Mg2Zn3O5 (I4/mmm) by DD-r2SCANH -> calculated band gap 4.4 eV; vs lab value: Zn0.6Mg0.4O (alloy, wurtzite, P63mc): optical gap = 4.35 eV (film, 298 K, approximate, excitonic absorption edge, barrier layers, optical transmittance)
ScRhTe (#216), +0.75% biaxial strain in the (001) plane by DFT-HSE06 -> lowest optical phonon at the zone centre (negative if imaginary) 170.3 cm⁻¹
Sr2ScTiO6 (#12) by DFT-r2SCAN -> magnetic moment 0.1 μB per atom
Ru5PdGa6 (#71) by DFT-r2SCAN -> elastic constant (C11) 358 GPa, elastic constant (C12) 150 GPa, elastic constant (C13) 143 GPa, elastic constant (C22) 341 GPa, elastic constant (C23) 153 GPa, elastic constant (C33) 352 GPa
KNa2P3O9 (P-1), O vacancy, site 2i at 0.26 0.58 0.87, in the growth that favours it most by r2SCAN with HSE06 band edges (remark: further charges may be stable; From another starting structure this defect rearranged the whole cell, so a lower form exists, its energies are upper limits, and its levels may be wrong) -> formation energy with Fermi level in mid gap 0.93 eV
TmPt2 (#227) by DFT (LDA) -> formation energy -1.1 eV per atom
ScMnRh2(1 1 1) surface (#123), top layer ScMnRh2, then ScMnRh2 by DFT-r2SCAN -> outer atoms move out from slab middle (Sc) 0.07 Å, outer atoms move out from slab middle (Mn) -0.05 Å, outer atoms move out from slab middle (Rh) -0.12 Å
TiSn2Se6 (C2/m) by r2SCAN+D3(BJ) -> lowest optical phonon at the zone centre (negative if imaginary) -108.7 cm⁻¹
Sr3GeCl2 (Immm) by r2SCAN+SOC -> r2SCAN gap with the coupling 0.10 eV
SrZn2Al2 (#139) by DFT-r2SCAN -> volume 21 Å³ per atom
MgTi2Se4 (#12) by r2SCAN+SOC -> magnetic anisotropy constant 0.18 MJ/m³, magnetic anisotropy energy 0.081 meV per magnetic atom, spin magnetisation 0.16 T
bismuth tellurobromide (#156) by r2SCAN+rVV10 shifted to the HSE06 gap -> calculated onset above band gap 0.23 eV, onset of direct absorption at 10 per μm 2.43 eV, direct absorption at 589 nm 1.8 per μm, efficiency of an ideal solar cell 0.5 μm thick by direct absorption 22.2 %
Y4SnGeN2 (P-6m2) by DFT-r2SCAN -> absorption of a small sphere in water (400 to 700 nm) 22 μm²/μm³, absorption of a small sphere in water (700 to 1350 nm) 5.1 μm²/μm³
Rb2YbMgAs2 (P-4m2) by r2SCAN+rVV10 -> quadrupole coupling size (Mg) 4.92 MHz, highest NQR line (Mg) 1.48 MHz, field gradient Vzz (As) -11.6 ×10²¹ V/m², field gradient's asymmetry (As) 0.65, quadrupole coupling size (As) 87.3 MHz, highest NQR line (As) 46.6 MHz
Cs2Cu2NpSe4 (#12) by DFT-HSE06 -> calculated least direct gap 1.49 eV
C4H10TeS2Br4 (P1) by r2SCAN+rVV10 -> energy above hull 15 meV/atom, cohesive energy 3.51 eV/atom, density 2.87 g/cm³, formation energy with spin-orbit coupling -0.232 eV/atom
Na2YAcS4 (P2/m) by DFT-HSE06 -> calculated band gap 3.4 eV
TlInW2O8 (#15) by DFT-r2SCAN -> volume 13 Å³ per atom
Ca2P2Se6 (#14) by DFT-r2SCAN -> mean phonon frequency (Ca) 137 cm-1, mean phonon frequency (P) 387 cm-1, mean phonon frequency (Se) 133 cm-1
Nb2VMn6(0 0 1) surface (#8) by DFT-r2SCAN -> surface energy 2.3 J/m²
C12H16INO2S (#4) by r2SCAN+rVV10 -> energy above hull 197 meV/atom, cohesive energy 4.56 eV/atom, density 1.86 g/cm³, formation energy with spin-orbit coupling -0.165 eV/atom
CuPTe3 (#136), -2.25% biaxial strain in the (001) plane by MACE-MPA-0 (machine-learned potential) -> volume 28 Å³ per atom
La2AgAu3Zn4 (#115) by DFT-r2SCAN -> bulk modulus 90 GPa
lead zirconate (#55), Li atom occupying a Pb lattice site by the study of a defect (r2SCAN, against HSE06's band edges, with one trapped carrier's self-interaction removed) -> defect's formation energy in mid-gap, under the growth that favours it 0.12 eV